Simulation summary

rhombohedral BiCd2O6Sb (R-3, #148) | PBEsol | elastic tensor component C13 92.09 GPa | elastic tensor component C33 172.1 GPa | elastic tensor component C44 61.85 GPa | Poisson's ratio (Hill) 0.308 | longitudinal sound speed in the polycrystalline material 5.322 km/s | polycrystalline transverse sound velocity 2.802 km/s